Calculated properties

Ba3Cu2PuO9 [C2/m]
functional: r2SCAN+U
energy above hull: 25 meV/atom
density: 7.37 g/cm³
formation energy with spin-orbit coupling: -2.353 eV/atom

C4H10DyN3O12 [P-1]
functional: r2SCAN+rVV10
remark: 4f levels left out
energy above hull: 349 meV/atom
density: 2.68 g/cm³

Fr$_2$AgInF$_6$ [Fm-3m, cubic]
functional: DFT-r2SCAN
energy above hull: 0.0 meV/atom
density: 6.81 g/cm³
formation energy with spin-orbit coupling: -2.603 eV/atom

Rb$_4$Zn$_3$F$_{10}$ [I4/mmm, tetragonal]
functional: DFT-r2SCAN
energy above hull: 0.0 meV/atom
cohesive energy: 3.79 eV/atom
density: 4.74 g/cm³

Cs$_2$UTeI$_5$ [I4mm, tetragonal]
functional: r2SCAN+U
energy above hull: 126 meV/atom
density: 4.94 g/cm³

KCaIBr$_2$ [Cmcm, orthorhombic]
functional: r2SCAN+rVV10
energy above hull: 17 meV/atom
cohesive energy: 3.56 eV/atom
density: 3.57 g/cm³
formation energy with spin-orbit coupling: -2.044 eV/atom

Cs$_2$KMg$_2$Br$_7$ [I4/mmm, tetragonal]
functional: r2SCAN+rVV10
energy above hull: 45 meV/atom
cohesive energy: 3.25 eV/atom
density: 3.84 g/cm³

C13H20Br2O5 [P1]
functional: r2SCAN+rVV10
energy above hull: 200 meV/atom
cohesive energy: 4.42 eV/atom
density: 1.83 g/cm³

gallium borate (GaBO$_3$) [Pnma, orthorhombic]
functional: DFT-r2SCAN
energy above hull: 54 meV/atom
cohesive energy: 5.80 eV/atom
density: 4.83 g/cm³

BaCuInS3 [Cmcm]
functional: DFT-r2SCAN
energy above hull: 46 meV/atom
cohesive energy: 4.07 eV/atom
density: 5.13 g/cm³

ErMn$_2$O$_5$ [Pbam, orthorhombic]
functional: r2SCAN+U
remark: 4f levels left out
energy above hull: 0.0 meV/atom
density: 6.90 g/cm³
net moment without 4f moments: 0.00 μB per formula unit
experiment: density 6.81 g/cm³ (X-ray)

RbKEu$_2$Bi$_2$ [P4mm, tetragonal]
functional: r2SCAN+rVV10
energy above hull: 42 meV/atom
cohesive energy: 2.74 eV/atom
density: 5.35 g/cm³
formation energy with spin-orbit coupling: -0.787 eV/atom

Cs4PbO4 [P21/c]
functional: r2SCAN+rVV10
energy above hull: 0.0 meV/atom
cohesive energy: 3.38 eV/atom
density: 5.72 g/cm³
formation energy with spin-orbit coupling: -1.408 eV/atom

Rb2Y2TiSe6 [C2/m]
functional: r2SCAN+rVV10
energy above hull: 49 meV/atom
cohesive energy: 4.65 eV/atom
density: 4.34 g/cm³

Cs$_2$NaVBr$_6$ [Fm-3m, cubic]
functional: r2SCAN+U+rVV10
energy above hull: 2 meV/atom
density: 4.29 g/cm³

NaGeVSe3 [P21/m]
functional: r2SCAN+rVV10
energy above hull: 35 meV/atom
cohesive energy: 3.89 eV/atom
density: 4.66 g/cm³